Calculated properties

EAM (force field) gives TaCo (R-3m) (remark: doubtful: it relaxed to a cell whose proportions differ from the given one's by over 8%) a volume of 14.0 Å³/atom.

r²SCAN predicts that LaRh2Ge (Cmcm) has a volume of 19.6 Å³/atom.

r²SCAN gives Fe3C-type Pt3Si a volume of 14.8 Å³/atom.

r²SCAN gives Co7Pt (Fm-3m) a volume of 11.6 Å³/atom.

r²SCAN gives Au3AsTe4 (I-42m) (biaxially strained by +1.5% in the (001) plane) a volume of 30.8 Å³/atom.

r²SCAN predicts that In3Al2PSb4 (R3m) has a volume of 30.9 Å³/atom.

PET-MAD-S 1.6 (machine-learned potential) gives Ga3Al2AsNP3 (C222_1) (biaxially strained by +1.5% in the (001) plane) a volume of 18.7 Å³/atom.

r2SCAN+U predicts that Mn2CrOsO6 (R3) has a volume of 10.6 Å³/atom.

r2SCAN+U+rVV10 gives Rb2VBr4 (I4/mmm) a volume of 33.1 Å³/atom.

r2SCAN+U predicts that CoAlO3 (R-3) has a volume of 8.5 Å³/atom.

DFT-LDA predicts that HfZrS2Te2 (P3m1) has a volume of 25.0 Å³/atom.

r²SCAN gives FeCoPd2P2 (P-4m2) a volume of 12.5 Å³/atom.